When LaMgPd$_{6}$ (P4/mmm, no. 123) is calculated with r²SCAN, the unscreened plasma energy of free electrons is 3.89 eV, the least unscreened plasma energy over polarisations is 3.79 eV, the lowest plasmon is 9.46 eV, the sunlight absorbed by an opaque piece is 48 %, the daylight through a 10 nm film is 25 % and the width of hyperbolic range is 0.00 eV.

We ran r²SCAN on Y$_{6}$As$_{2}$PSe$_{3}$ (C2/m, no. 12) and found that its unscreened plasma energy of free electrons is 4.06 eV, its least unscreened plasma energy over polarisations is 3.54 eV, its lowest plasmon is 1.74 eV, its width of clear window above plasmon is 0.39 eV, its sunlight absorbed by an opaque piece is 54 % and its daylight through a 10 nm film is 77 %.

We ran r²SCAN on Ba$_{2}$MgPt$_{3}$Ga$_{4}$ (P$\bar{4}$m2, no. 115) and found that its unscreened plasma energy of free electrons is 3.93 eV, its least unscreened plasma energy over polarisations is 2.98 eV, its lowest plasmon is 11.91 eV, its plasmonic quality −ε1/ε2 at 633 nm is 0.34, its sunlight absorbed by an opaque piece is 38 % and its daylight through a 10 nm film is 30 %.

We ran r²SCAN on ZnGa$_{2}$Sn (Cmcm, no. 63) and found that its unscreened plasma energy of free electrons is 7.34 eV, its least unscreened plasma energy over polarisations is 6.88 eV, its lowest plasmon is 13.40 eV, its plasmonic quality −ε1/ε2 at 633 nm is 1.3, its sunlight absorbed by an opaque piece is 15 % and its daylight through a 10 nm film is 7 %.

We ran r²SCAN on ScMgNi$_{2}$ (Fm$\bar{3}$m, no. 225) and found that its unscreened plasma energy of free electrons is 6.34 eV, its lowest plasmon is 13.95 eV, its plasmonic quality −ε1/ε2 at 633 nm is 0.46, its sunlight absorbed by an opaque piece is 35 %, its daylight through a 10 nm film is 44 % and its mean interband ε2 from 800 to 2500 nm is 14.

We ran r²SCAN on Ti$_{2}$NiIr$_{9}$ (P4/mmm, no. 123) and found that its unscreened plasma energy of free electrons is 4.81 eV, its least unscreened plasma energy over polarisations is 3.80 eV, its plasmonic quality −ε1/ε2 at 633 nm is 0.05, its sunlight absorbed by an opaque piece is 30 %, its daylight through a 10 nm film is 10 % and its width of hyperbolic range is 0.00 eV.

When Ca$_{2}$PtZn (P2$_{1}$/m, no. 11) is calculated with r²SCAN, the unscreened plasma energy of free electrons is 4.26 eV, the least unscreened plasma energy over polarisations is 3.19 eV, the lowest plasmon is 8.81 eV, the plasmonic quality −ε1/ε2 at 633 nm is 0.28, the sunlight absorbed by an opaque piece is 40 % and the daylight through a 10 nm film is 39 %.

We ran r²SCAN on PdPt$_{5}$ (P4/mmm, no. 123) and found that its unscreened plasma energy of free electrons is 7.68 eV, its least unscreened plasma energy over polarisations is 7.45 eV, its plasmonic quality −ε1/ε2 at 633 nm is 1.1, its sunlight absorbed by an opaque piece is 19 %, its daylight through a 10 nm film is 18 % and its width of hyperbolic range is 0.00 eV.

We ran r²SCAN on TaRu$_{3}$ (R$\bar{3}$m, no. 166) and found that its unscreened plasma energy of free electrons is 4.32 eV, its least unscreened plasma energy over polarisations is 4.25 eV, its lowest plasmon is 11.06 eV, its plasmonic quality −ε1/ε2 at 633 nm is 0.08, its sunlight absorbed by an opaque piece is 32 % and its daylight through a 10 nm film is 13 %.

When HoRhSn (P$\bar{6}$2m, no. 189) is calculated with r²SCAN, the unscreened plasma energy of free electrons is 3.38 eV, the least unscreened plasma energy over polarisations is 2.82 eV, the lowest plasmon is 14.87 eV, the sunlight absorbed by an opaque piece is 50 %, the daylight through a 10 nm film is 25 % and the width of hyperbolic range is 0.00 eV.

When Ag2AlSn (P4/mmm) is calculated with r²SCAN, the unscreened plasma energy of free electrons is 7.29 eV, the least unscreened plasma energy over polarisations is 5.80 eV, the lowest plasmon is 12.64 eV, the plasmonic quality −ε1/ε2 at 633 nm is 0.93, the sunlight absorbed by an opaque piece is 23 % and the daylight through a 10 nm film is 15 %.

We ran r²SCAN on Y$_{2}$Ni$_{3}$Ru (R$\bar{3}$m, no. 166) and found that its unscreened plasma energy of free electrons is 3.39 eV, its least unscreened plasma energy over polarisations is 3.30 eV, its lowest plasmon is 11.38 eV, its plasmonic quality −ε1/ε2 at 633 nm is 0.20, its sunlight absorbed by an opaque piece is 37 % and its daylight through a 10 nm film is 21 %.

We ran r2SCAN+rVV10 on Hg$_{3}$Ga$_{2}$I$_{2}$ (P2/m, no. 10) and found that its unscreened plasma energy of free electrons is 3.13 eV, its least unscreened plasma energy over polarisations is 1.47 eV, its lowest plasmon is 13.15 eV, its sunlight absorbed by an opaque piece is 59 %, its daylight through a 10 nm film is 59 % and its width of hyperbolic range is 1.43 eV.

When FeRh3Zn2 (P4/mmm) is calculated with r²SCAN, the unscreened plasma energy of free electrons is 5.14 eV, the least unscreened plasma energy over polarisations is 2.99 eV, the lowest plasmon is 19.01 eV, the plasmonic quality −ε1/ε2 at 633 nm is 0.01, the sunlight absorbed by an opaque piece is 39 % and the daylight through a 10 nm film is 20 %.

We ran r²SCAN on La3Ni2Zn9 (Immm) and found that its unscreened plasma energy of free electrons is 3.40 eV, its least unscreened plasma energy over polarisations is 2.82 eV, its lowest plasmon is 12.77 eV, its plasmonic quality −ε1/ε2 at 633 nm is 0.26, its sunlight absorbed by an opaque piece is 35 % and its daylight through a 10 nm film is 24 %.

When TlCu$_{4}$Se$_{3}$ (P4/mmm, no. 123) is calculated with r²SCAN, the unscreened plasma energy of free electrons is 2.39 eV, the least unscreened plasma energy over polarisations is 1.20 eV, the lowest plasmon is 1.03 eV, the width of clear window above plasmon is 0.10 eV, the sunlight absorbed by an opaque piece is 67 % and the daylight through a 10 nm film is 48 %.

When Y$_{2}$Ir$_{4}$Ge$_{3}$Si (P$\bar{4}$m2, no. 115) is calculated with r²SCAN, the unscreened plasma energy of free electrons is 3.94 eV, the least unscreened plasma energy over polarisations is 2.25 eV, the lowest plasmon is 19.10 eV, the plasmonic quality −ε1/ε2 at 633 nm is 0.02, the sunlight absorbed by an opaque piece is 45 % and the daylight through a 10 nm film is 29 %.

When PdAu (C2/m) is calculated with r²SCAN, the unscreened plasma energy of free electrons is 5.58 eV, the least unscreened plasma energy over polarisations is 5.20 eV, the lowest plasmon is 23.37 eV, the plasmonic quality −ε1/ε2 at 633 nm is 0.47, the sunlight absorbed by an opaque piece is 35 % and the daylight through a 10 nm film is 27 %.

When CaYRh4Sn2 (P-6m2) is calculated with r²SCAN, the unscreened plasma energy of free electrons is 3.98 eV, the least unscreened plasma energy over polarisations is 2.17 eV, the lowest plasmon is 12.55 eV, the plasmonic quality −ε1/ε2 at 633 nm is 0.35, the sunlight absorbed by an opaque piece is 40 % and the daylight through a 10 nm film is 31 %.